Computed values

Q: What does r²SCAN + SOC give for hole transport in beta-strontium cyanamide?
A: The Seebeck coefficient at 600 K (doping 1e+18 per cm³) is 710 μV/K, the Seebeck coefficient at 600 K (doping 1e+19 per cm³) is 512 μV/K, the Seebeck coefficient at 600 K (doping 1e+20 per cm³) is 318 μV/K and the Seebeck coefficient at 600 K (doping 1e+21 per cm³) is 151 μV/K.

Task: estimate the r²SCAN + SOC result for electrons in the conduction band of Ca2YNbO6 in P2_1/c, #14.
Answer: Seebeck coefficient at 600 K (doping 1e+18 per cm³) -712 μV/K, Seebeck coefficient at 600 K (doping 1e+19 per cm³) -515 μV/K, Seebeck coefficient at 600 K (doping 1e+20 per cm³) -326 μV/K and Seebeck coefficient at 600 K (doping 1e+21 per cm³) -164 μV/K

Task: estimate the r²SCAN + SOC result for hole transport in SmB3O6 (samarium metaborate) in C2/c, #15.
Answer: Seebeck coefficient at 600 K (doping 1e+18 per cm³) 748 μV/K, Seebeck coefficient at 600 K (doping 1e+19 per cm³) 550 μV/K, Seebeck coefficient at 600 K (doping 1e+20 per cm³) 353 μV/K and Seebeck coefficient at 600 K (doping 1e+21 per cm³) 167 μV/K

Task: estimate the HSE06 + SOC result for electrons in Ca2Sb2O7 in Fd-3m.
Answer: Seebeck coefficient at 600 K (doping 1e+18 per cm³) -429 μV/K, Seebeck coefficient at 600 K (doping 1e+19 per cm³) -237 μV/K and Seebeck coefficient at 600 K (doping 1e+20 per cm³) -83 μV/K

Q: What does HSE06 + SOC give for hole transport in Ba6OSe3S2 in C2/m, #12?
A: The Seebeck coefficient at 600 K (doping 1e+18 per cm³) is 644 μV/K, the Seebeck coefficient at 600 K (doping 1e+19 per cm³) is 447 μV/K, the Seebeck coefficient at 600 K (doping 1e+20 per cm³) is 264 μV/K and the Seebeck coefficient at 600 K (doping 1e+21 per cm³) is 127 μV/K.

Q: What does HSE06 + SOC give for electrons in the conduction band of ZrNiSi in Pnma, #62?
A: The Seebeck coefficient at 600 K (doping 1e+18 per cm³) is -35 μV/K, the Seebeck coefficient at 600 K (doping 1e+19 per cm³) is -36 μV/K, the Seebeck coefficient at 600 K (doping 1e+20 per cm³) is -43 μV/K and the Seebeck coefficient at 600 K (doping 1e+21 per cm³) is -73 μV/K.

Task: estimate the r²SCAN + SOC result for electrons in the conduction band of Al3O3N in Pnma, #62.
Answer: Seebeck coefficient at 600 K (doping 1e+18 per cm³) -459 μV/K, Seebeck coefficient at 600 K (doping 1e+19 per cm³) -265 μV/K and Seebeck coefficient at 600 K (doping 1e+20 per cm³) -101 μV/K

Q: What does r²SCAN + SOC give for electrons in Hf3SnO8 in P2?
A: The Seebeck coefficient at 600 K (doping 1e+18 per cm³) is -609 μV/K, the Seebeck coefficient at 600 K (doping 1e+19 per cm³) is -412 μV/K, the Seebeck coefficient at 600 K (doping 1e+20 per cm³) is -222 μV/K and the Seebeck coefficient at 600 K (doping 1e+21 per cm³) is -86 μV/K.

Task: estimate the HSE06 + SOC result for electrons in the conduction band of Cu2InAlS4 in I-42m, #121.
Answer: Seebeck coefficient at 600 K (doping 1e+18 per cm³) -395 μV/K, Seebeck coefficient at 600 K (doping 1e+19 per cm³) -206 μV/K and Seebeck coefficient at 600 K (doping 1e+20 per cm³) -70 μV/K

Task: estimate the HSE06 + SOC result for electrons in the conduction band of BaPtGe in P2_13, #198.
Answer: Seebeck coefficient at 600 K (doping 1e+18 per cm³) 12 μV/K, Seebeck coefficient at 600 K (doping 1e+19 per cm³) 12 μV/K, Seebeck coefficient at 600 K (doping 1e+20 per cm³) 12 μV/K and Seebeck coefficient at 600 K (doping 1e+21 per cm³) 8 μV/K

Task: estimate the HSE06 + SOC result for electrons in the conduction band of Cu2ZrTe3 in C2/m, #12.
Answer: Seebeck coefficient at 600 K (doping 1e+18 per cm³) 14 μV/K, Seebeck coefficient at 600 K (doping 1e+19 per cm³) -163 μV/K, Seebeck coefficient at 600 K (doping 1e+20 per cm³) -189 μV/K and Seebeck coefficient at 600 K (doping 1e+21 per cm³) -38 μV/K

Q: What does r²SCAN + SOC give for hole transport in TaTc in Pm-3m, #221 (remark: The undoped crystal's own electrons and holes change the coefficient by 10 μV/K or more up to 10²¹ per cm³ at 300 K, up to 10²¹ at 600 K and up to 10²¹ at 900 K, and the second set's often at heavier doping and lower temperature too. Those values hang on the overlap, and on giving electrons and holes the same relaxation time. HSE06 gives these bands no gap)?
A: The Seebeck coefficient at 600 K (doping 1e+18 per cm³) is 6 μV/K, the Seebeck coefficient at 600 K (doping 1e+19 per cm³) is 6 μV/K, the Seebeck coefficient at 600 K (doping 1e+20 per cm³) is 6 μV/K and the Seebeck coefficient at 600 K (doping 1e+21 per cm³) is 6 μV/K.

Task: estimate the r²SCAN + SOC result for hole transport in cubic double perovskite barium zinc tungstate.
Answer: Seebeck coefficient at 600 K (doping 1e+18 per cm³) 810 μV/K, Seebeck coefficient at 600 K (doping 1e+19 per cm³) 611 μV/K, Seebeck coefficient at 600 K (doping 1e+20 per cm³) 413 μV/K and Seebeck coefficient at 600 K (doping 1e+21 per cm³) 220 μV/K

Q: What does r²SCAN + SOC give for electrons in the conduction band of cubic zinc sulphide?
A: The Seebeck coefficient at 600 K (doping 1e+18 per cm³) is -377 μV/K, the Seebeck coefficient at 600 K (doping 1e+19 per cm³) is -190 μV/K and the Seebeck coefficient at 600 K (doping 1e+20 per cm³) is -60 μV/K.

Q: What does r²SCAN + SOC give for electrons in the conduction band of YPSe3S in P-1, #2?
A: The Seebeck coefficient at 600 K (doping 1e+18 per cm³) is -634 μV/K, the Seebeck coefficient at 600 K (doping 1e+19 per cm³) is -437 μV/K, the Seebeck coefficient at 600 K (doping 1e+20 per cm³) is -244 μV/K and the Seebeck coefficient at 600 K (doping 1e+21 per cm³) is -84 μV/K.

Q: What does r²SCAN + SOC give for electrons in the conduction band of La2ZnO4 in Pnma, #62?
A: The Seebeck coefficient at 600 K (doping 1e+18 per cm³) is -520 μV/K, the Seebeck coefficient at 600 K (doping 1e+19 per cm³) is -324 μV/K and the Seebeck coefficient at 600 K (doping 1e+20 per cm³) is -146 μV/K.

Q: What does r²SCAN + SOC give for hole transport in CdZn2Se3 in Cc, #9?
A: The Seebeck coefficient at 600 K (doping 1e+18 per cm³) is 608 μV/K, the Seebeck coefficient at 600 K (doping 1e+19 per cm³) is 411 μV/K, the Seebeck coefficient at 600 K (doping 1e+20 per cm³) is 224 μV/K and the Seebeck coefficient at 600 K (doping 1e+21 per cm³) is 92 μV/K.

Q: What does r²SCAN + SOC give for holes in BaMg(SO4)2 in R-3 (remark: The holes are so heavy that they may hop rather than move in bands, which the calculation assumes)?
A: The Seebeck coefficient at 600 K (doping 1e+18 per cm³) is 826 μV/K, the Seebeck coefficient at 600 K (doping 1e+19 per cm³) is 628 μV/K, the Seebeck coefficient at 600 K (doping 1e+20 per cm³) is 430 μV/K and the Seebeck coefficient at 600 K (doping 1e+21 per cm³) is 236 μV/K.

Task: estimate the HSE06 + SOC result for hole transport in La2Ta2O7F2 in C2/m, #12.
Answer: Seebeck coefficient at 600 K (doping 1e+18 per cm³) 734 μV/K, Seebeck coefficient at 600 K (doping 1e+19 per cm³) 536 μV/K, Seebeck coefficient at 600 K (doping 1e+20 per cm³) 337 μV/K and Seebeck coefficient at 600 K (doping 1e+21 per cm³) 138 μV/K

Q: What does r²SCAN + SOC give for hole transport in SrSnSeS in Pmm2, #25 (remark: The undoped crystal's own electrons and holes change the coefficient by 10 μV/K or more up to 10¹⁸ per cm³ at 600 K and up to 10¹⁹ at 900 K, and the second set's often at heavier doping and lower temperature too. Those values hang on the gap, and on giving electrons and holes the same relaxation time. r2SCAN usually makes a gap too narrow. HSE06 gives these bands a gap of 0.47 eV)?
A: The Seebeck coefficient at 600 K (doping 1e+18 per cm³) is 326 μV/K, the Seebeck coefficient at 600 K (doping 1e+19 per cm³) is 249 μV/K and the Seebeck coefficient at 600 K (doping 1e+20 per cm³) is 117 μV/K.

Task: estimate the HSE06 + SOC result for hole transport in tetragonal potassium azide in I4/mcm, #140.
Answer: Seebeck coefficient at 600 K (doping 1e+18 per cm³) 714 μV/K, Seebeck coefficient at 600 K (doping 1e+19 per cm³) 516 μV/K, Seebeck coefficient at 600 K (doping 1e+20 per cm³) 321 μV/K and Seebeck coefficient at 600 K (doping 1e+21 per cm³) 148 μV/K

Task: estimate the HSE06 + SOC result for electrons in the conduction band of orthorhombic lithium titanyl phosphate (remark: The electrons are so heavy that they may hop rather than move in bands, which the calculation assumes).
Answer: Seebeck coefficient at 600 K (doping 1e+18 per cm³) -857 μV/K, Seebeck coefficient at 600 K (doping 1e+19 per cm³) -659 μV/K, Seebeck coefficient at 600 K (doping 1e+20 per cm³) -460 μV/K and Seebeck coefficient at 600 K (doping 1e+21 per cm³) -263 μV/K

Q: What does r²SCAN + SOC give for electrons in the conduction band of stannite Ag2CdSnSe4 (remark: The undoped crystal's own electrons and holes change the coefficient by 10 μV/K or more up to 10¹⁸ per cm³ at 600 K and up to 10¹⁹ at 900 K, and the second set's often at heavier doping and lower temperature too. Those values hang on the gap, and on giving electrons and holes the same relaxation time. r2SCAN usually makes a gap too narrow. HSE06 gives these bands a gap of 0.65 eV)?
A: The Seebeck coefficient at 600 K (doping 1e+18 per cm³) is -122 μV/K and the Seebeck coefficient at 600 K (doping 1e+19 per cm³) is -100 μV/K.

Q: What does r²SCAN + SOC give for hole transport in Ca10(PO4)6Se in P-3, #147 (remark: The holes are so heavy that they may hop rather than move in bands, which the calculation assumes)?
A: The Seebeck coefficient at 600 K (doping 1e+18 per cm³) is 716 μV/K, the Seebeck coefficient at 600 K (doping 1e+19 per cm³) is 518 μV/K, the Seebeck coefficient at 600 K (doping 1e+20 per cm³) is 318 μV/K and the Seebeck coefficient at 600 K (doping 1e+21 per cm³) is 109 μV/K.

Task: estimate the HSE06 + SOC result for hole transport in C12H12CdN12 in P-1, #2 (remark: The holes are so heavy that they may hop rather than move in bands, which the calculation assumes).
Answer: Seebeck coefficient at 600 K (doping 1e+18 per cm³) 817 μV/K, Seebeck coefficient at 600 K (doping 1e+19 per cm³) 619 μV/K, Seebeck coefficient at 600 K (doping 1e+20 per cm³) 421 μV/K and Seebeck coefficient at 600 K (doping 1e+21 per cm³) 226 μV/K

Task: estimate the r²SCAN + SOC result for hole transport in AgInTe2 (silver indium telluride) in P-4m2, #115 (remark: The undoped crystal's own electrons and holes change the coefficient by 10 μV/K or more up to 10¹⁸ per cm³ at 300 K, up to 10¹⁹ at 600 K and up to 10²⁰ at 900 K, and the second set's often at heavier doping and lower temperature too. Those values, of which some even have their sign reversed, hang on the gap, and on giving electrons and holes the same relaxation time. r2SCAN usually makes a gap too narrow. HSE06 gives these bands a gap of 0.45 eV).
Answer: Seebeck coefficient at 600 K (doping 1e+18 per cm³) -67 μV/K, Seebeck coefficient at 600 K (doping 1e+19 per cm³) 243 μV/K, Seebeck coefficient at 600 K (doping 1e+20 per cm³) 174 μV/K and Seebeck coefficient at 600 K (doping 1e+21 per cm³) 74 μV/K